First-principles data

## LiMg2CdAlS5 in Cc
r2SCAN+rVV10 results
unit cell volume (40 atoms): 872.0 Å³

## Ba₇Sr₄Ca in No. 164
DFT (PBEsol) results
volume of the conventional unit cell (Z = 1): 651.5 Å³

## Co₂PdTa₄Se₁₂ in No. 12
r2SCAN+rVV10 results
cell volume V (Z = 2): 812.8 Å³
volume per atom: 21.39 Å³

## Ge₄STe₃ in No. 12
r2SCAN meta-GGA results
cell volume V: 396.8 Å³
number of formula units Z: 2
volume per atom: 24.80 Å³